Calculated properties

MACE-MPA-0 (machine-learned potential) run on BeGeAs2 (R3m, no. 160) finished: unit-cell volume (hexagonal axes) = 243.3 Å³, number of atoms in the cell = 12, volume per atom = 20.28 Å³
r2SCAN+rVV10 run on Li2PmTl (Fm-3m, no. 225) finished: unit-cell volume (16 atoms) = 328.0 Å³
PBE run on Pt3In5Ga (I-4m2, no. 119) finished: unit-cell volume = 395.2 Å³, number of atoms in the cell = 18
r2SCAN0 run on PrP3O9 (C222_1, no. 20) finished: unit-cell volume (52 atoms) = 705.6 Å³
optPBE-vdW run on Bi2TaNbO8 (P2) finished: unit-cell volume = 164.8 Å³, number of formula units Z = 1
CHGNet 0.3.0 (machine-learned potential) run on HfSnO4 (Cmmm, no. 65) finished: unit-cell volume = 152.2 Å³, number of atoms in the cell = 12
r2SCAN run on Y2RuO6 (P2_12_12_1, no. 19) finished: unit-cell volume = 455.0 Å³, number of formula units Z = 4
r2SCAN run on θ-TaN (P-6m2) finished: unit-cell volume (2 atoms) = 21.54 Å³